Formula; Space group; Case; Method; Remark; Result
ScPd9Bi2; P4/mmm; -; r²SCAN; -; "interband contribution to ε_2 at 3 eV 15; interband contribution to ε_2 at 5 eV 7.2"
DyPdPb; P-62m; -; r²SCAN; metallic, and in good metals electrons carry most of the heat; "B/G 2.28; longitudinal speed of sound 3.56 km s⁻¹; transverse elastic wave velocity v_t 1.87 km s⁻¹; average sound velocity 2.09 km s⁻¹; characteristic Debye temperature Θ 221 K; theoretical minimum κ_L 0.51 W m⁻¹ K⁻¹"
Ca2ZnN2(001) [I4/mmm]/Ga2O3(0001) [R-3c] stack; -; -; r2SCAN+rVV10; -; "work of separation 1.80 J/m²; shortest interatomic distance across the interface 1.88 Å; interface dipole Δ -1.19 eV"
Cs2NaTbF6; Fm-3m; -; r²SCAN; -; enthalpy of formation -3.60 eV/atom
monoclinic Tl3La2BiSe6; C2/m, no. 12; -; r2SCAN+rVV10 shifted to the HSE06 gap; -; "refractive index n (λ → ∞) 3.01; ε_∞ 9.07; RI at 589 nm 3.57; birefringence in the long-wavelength limit 0.025; birefringence at 589 nm 0.121; photon energy hν at the 1 per micron onset of direct absorption 2.30 eV"
monoclinic Ba3Pd4Sn2; C2/m, no. 12; -; r²SCAN; -; "bare conduction-electron plasma energy E_p 2.68 eV; lowest principal unscreened plasma frequency 1.75 eV; lowest plasmon excitation energy 9.23 eV; solar absorptivity of the opaque material 51 %; luminous transmittance of a 10 nm thick film 40 %; width of the hyperbolic frequency range 0.00 eV"
cubic Pd2HfIn; Fm-3m, no. 225; -; r²SCAN; -; "SC gap 0.51 meV; spread in the pairing gap Δ 56 %; London penetration depth λ_L 58 nm; SC coherence length (ξ) 110 nm; electronic heat capacity coefficient renormalised by electron-phonon coupling 9.6 mJ/(K² mol of formula units); sum of the spin-up and spin-down DOS at the Fermi energy 0.55 per eV per atom"
rhombohedral KYbS2; R-3m, no. 166; -; r²SCAN; -; "Yb 5d partial density of states at the Fermi level per eV per Yb atom 0.008; Yb 4f partial density of states at the Fermi level per eV per Yb atom 1.37; S 3p partial density of states at the Fermi level per eV per S atom 0.25"
tetragonal La5Pd2Bi; I4/mcm, no. 140; -; r²SCAN; -; net spin moment with SOC 0.91 μB per formula unit
orthorhombic Ba2Ta2O7; Cmcm, no. 63; -; r²SCAN; -; "phonon frequency ω of the mode with the highest Raman intensity 799 1/cm; percent of the area under the Raman spectrum due to the strongest band 24; scattering efficiency per unit path length and solid angle of the strongest Raman peak 330 ×10⁻⁹ per cm per sr; Raman efficiency (total) 1400 ×10⁻⁹ per cm per sr; average electronic permittivity ε_el 4.32"
orthorhombic CsNaZrS3; Cmcm, no. 63; -; r2SCAN+rVV10; -; "hole effective mass along the c axis 0.59 m0; effective mass of holes in the b direction 2.0 m0; hole eff. mass (a direction) 16 m0"
monoclinic YAlTa2O8; P2, no. 3; -; r²SCAN; -; conduction-band effective mass 2.17 m0
Ni2CoV3(PO4)6; P1; -; r2SCAN+U; -; saturation magnetic polarisation J_s 0.11 T
rhombohedral SrPu3Br8; R-3m, no. 166; -; r2SCAN+rVV10; -; calculated band gap including spin-orbit coupling 0.00 eV
V3Ru2; P4/mmm; -; AM05; doubtful: it includes the strain energy of another functional's geometry; enthalpy of formation -0.25 eV/atom
Cu2HgSiS4; I-42m; -; r²SCAN; -; "hole eff. mass (ab plane) 1.1 m0; hole effective mass along the c axis 0.96 m0"
monoclinic PdPt5B3; C2/m, no. 12; -; r²SCAN; -; "interband contribution to ε_2 at 0.5 eV 21; interband contribution to ε_2 at 0.75 eV 10; interband contribution to ε_2 at 1 eV 7.9; interband contribution to ε_2 at 1.25 eV 12; interband contribution to ε_2 at 1.5 eV 17; interband contribution to ε_2 at 2 eV 16"
scheelite ErVO4; -; at a temperature of 600 K; r²SCAN; -; "κ_L along a 3.7 W m⁻¹ K⁻¹; lattice thermal conductivity along the b axis 3.7 W m⁻¹ K⁻¹; lattice part of the thermal conductivity along c 3.1 W m⁻¹ K⁻¹"
Ba10Bi7Sb3O30; P-1; interstitial H; r2SCAN with HSE06 band edges; further charges may be stable; "transition level (1+/1−) above E_v 0.98 eV; transition level (1+/1−) below E_c 0.47 eV"
hexagonal Mn4SnC2As; P-6m2, no. 187; cell parameters taken from Mn4GeC2As; HSE; -; calculated VBM–CBM gap 0.00 eV
hexagonal LiCdBO3; -; -; r²SCAN; signs depend on the cell's orientation; "second-harmonic generation coefficient d11 2.88 pm/V; second-harmonic generation coefficient d22 -1.52 pm/V"
VW2Se2S4; P3m1; -; r2SCAN+U+rVV10 and HSE06; -; highest polar longitudinal optical phonon frequency 434 1/cm
tetragonal MnFeAl2; I-4m2, no. 119; -; r²SCAN; -; mean atomic volume 13.3 Å³ per atom
orthorhombic CuGaSeS; I212121, no. 24; -; the study of doping limits (r2SCAN, against HSE06's band edges); -; "n-type doping limit below the conduction band minimum 0.59 eV; E_F − E_V at the p-type doping limit -0.26 eV; min(n-type doping limit below CBM, p-type doping limit above VBM) -0.26 eV"